Computed values

Sr3Co2CmO8 (space group No. 8) was studied in r2SCAN+U, where its mean Bader basin volume (Sr) equals 15.6 Å³, its mean Bader basin volume (Co) equals 7.0 Å³, its mean Bader basin volume (Cm) equals 17.3 Å³ and its mean Bader basin volume (O) equals 12.5 Å³.

LaBiO3 (space group No. 11) was studied in r2SCAN, where its mean Bader basin volume (La) equals 18.4 Å³, its mean Bader basin volume (Bi) equals 21.5 Å³ and its mean Bader basin volume (O) equals 15.3 Å³.